Simulation summary

Compound	Space group	System	Theory	Remark	Result
AuBaGe<sub>2</sub>In	I4mm, No. 107	-	r2SCAN	-	volume per atom 24.7 A^3/atom
Al<sub>2</sub>AuY<sub>3</sub>	P4/mmm, No. 123	-	r2SCAN	-	bulk resistivity times mean free path along the axis where the product is largest 22.3 ×10⁻¹⁶ Ω m²
NiRhRuTa	Pmmm, No. 47	-	r2SCAN	-	net spin moment μ<sub>S</sub> from a spin-orbit calculation 0.19 μB per formula unit
HfOsAs	P-62m	(10-10) surface, 22.5 Å film	HSE06	doubtful: the cells may differ in a second way, such as a distortion that only some of them made, so their differences needn't come from the stated change	density of states within about 0.2 eV of the Fermi energy 0.430 states/eV per atom
C<sub>20</sub>H<sub>14</sub>CuN<sub>10</sub>O<sub>14</sub>S<sub>4</sub>	P-1, No. 2	-	r2SCAN+rVV10	-	distance to the convex hull 548 meV atom⁻¹; E<sub>coh</sub> 4.71 eV per atom; theoretical density 1.90 g/cm^3
R-3m KPrO<sub>2</sub>(10-14) with a P-43m Cu<sub>3</sub>VS<sub>4</sub>(100) overlayer	-	-	r2SCAN+rVV10	-	shortest nearest-neighbour distance across the interface 1.82 Å
CuO<sub>3</sub>RaSr	C2/m, No. 12	-	r2SCAN	-	molecular-field ordering temperature 439 K; paramagnetic Curie temperature θ<sub>p</sub> -317 K; width of the magnon spectrum 493 meV; maximum magnon propagation speed 300 km s⁻¹
Sn6SeS5	C2/m	-	r2SCAN+rVV10	-	calculated energy band gap 0.00 eV
HgCdI<sub>4</sub> (cadmium tetraiodomercurate)	P-4m2, No. 115	-	r2SCAN+rVV10 shifted to the HSE06 gap	-	static refractive index n(0) 2.20; electronic part of the relative permittivity (ε<sub>el</sub>) 4.84; refractive index at 589 nm 2.36; Δn (long-wavelength limit) 0.048; birefringence Δn at 589 nm 0.035; direct optical absorption onset E<sub>onset</sub> at 1 μm⁻¹ 2.52 eV
CuRh<sub>2</sub>Zn<sub>3</sub>(010) surface	Cmmm, No. 65	-	the study of adsorption in the RPA (on RPBE's orbitals and structures)	-	RPA energy of atop CO relative to its most stable non-atop site -0.33 eV
AsMgPSi	I2<sub>1</sub>2<sub>1</sub>2<sub>1</sub>, No. 24	P vacancy (V<sub>P</sub>)	r2SCAN with HSE06 band edges	further charges may be stable	number of singly occupied orbitals in the +3 charge state 0.00; number of singly occupied orbitals in the +1 charge state 0.00; number of singly occupied orbitals in the 0 charge state 1; number of singly occupied orbitals in the -1 charge state 0.00
γ-NOTa	-	-1.6% biaxial strain in the (100) plane	PBEsol	-	hole eff. mass (directional harmonic avg.) 1.039 mₑ; strain energy E<sub>s</sub> 7.817 meV atom⁻¹; mean in-plane stress (negative in compression) -5.632 GPa